Simulation summary

Formula	Space group	Method	Magnetic moment [μB per formula unit]
Cl10Ni2Pd3	C2/m	r2SCAN+U+rVV10	0.00